ZrIrAuZn in I-4m2; hybrid DFT (HSE06); density of states within about 0.2 eV of the Fermi energy 0.127 states/eV per atom
Ta2Nb4C3 in P-3m1; vdW-DF3-opt1; density of states within about 0.2 eV of the Fermi energy 0.329 states/eV per atom
SnAsSe3, 2D sheet, bilayer, 180° twist, Se above subsurface Se; rev-vdW-DF2; density of states within about 0.2 eV of the Fermi energy 0.535 states/eV per atom
Ta2NbMo8(001) surface in C2/m, 6.8-Å-thick slab; hybrid DFT (HSE06); density of states within about 0.2 eV of the Fermi energy 0.655 states/eV per atom
Ti5MoCu4 in P4/mmm, keeping the Ti5MoRu4 lattice; vdW-DF-C09; density of states within about 0.2 eV of the Fermi energy 1.105 states/eV per atom; spin polarization ratio near the Fermi energy 4.63 %; max. atomic spin moment ms 0.647 Bohr magnetons
Nb2WCo4Ag in Pmmm, keeping the Nb2WCo4Ni lattice; TM; density of states within about 0.2 eV of the Fermi energy 0.838 states/eV per atom
CaPt6B2 in P6/mmm, at 3 GPa; hybrid DFT (HSE06); density of states within about 0.2 eV of the Fermi energy 0.239 states/eV per atom
LaSc2Ga2 in I4/mmm; MS-PBEl; density of states within about 0.2 eV of the Fermi energy 0.769 states/eV per atom